First-principles data

crystal & symmetry & system & theory & relative volume variation [%] \\
\hline
β-lead(IV) oxide & P4$_2$/mnm & at p = 3 GPa & r2SCAN meta-GGA & -2.086 \\
tetragonal rutile stannic oxide & - & at p = 8 GPa & DFT (PBEsol) & -3.799 \\
tetragonal LiZnPS$_4$ (lithium zinc thiophosphate) & I-4 & at p = 1.5 GPa & DFT (PBEsol) & -4.230 \\
gamma titanium aluminide & - & at p = 5 GPa & DFT (PBEsol) & -3.767 \\
tetragonal LaAgSb$_2$ & P4/nmm & at p = 2 GPa & DFT (PBEsol) & -2.668 \\
CdZnSe2 & P-4m2 & at 6 GPa & DFT (PBEsol) & -8.111 \\
1T-palladium ditelluride & - & at p = 4 GPa & r2SCAN meta-GGA & -6.102 \\
AlB2-type ScB2 & P6/mmm & at 5 GPa & DFT (PBEsol) & -2.369 \\
epsilon-ZrH2 & I4/mmm & at 16 GPa & DFT (PBEsol) & -9.220 \\
CsNaS & P4/nmm & at 1.5 GPa & DFT (PBEsol) & -5.451 \\
rhombohedral ScGaN$_2$ & R-3m & at p = 4 GPa & DFT (PBEsol) & -1.736 \\
trigonal GaBPSb & P3m1 & at p = 3 GPa & DFT (PBEsol) & -3.019 \\
B4 zinc(II) oxide & - & at p = 4 GPa & DFT (PBEsol) & -2.529 \\
Ti$_2$CGe MAX phase & - & at p = 9 GPa & DFT (PBEsol) & -4.718 \\
magnesium metasilicate ilmenite & - & at p = 6 GPa & DFT (PBEsol) & -2.777 \\
Pt2Al3 & P-3m1 & at 20 GPa & DFT (PBEsol) & -9.251 \\